Calculated properties

With r2SCAN, we obtain for Hf2SbAs (space group P6_3/mmc, hexagonal) a volume of the conventional unit cell of 173.2 Å³ and a number of atoms in the cell of 8. With r2SCAN, we obtain for delafossite CuAlO2 (space group R-3m, rhombohedral) a volume of the unit cell (hexagonal axes) of 118.8 Å³ and a number of formula units Z of 3.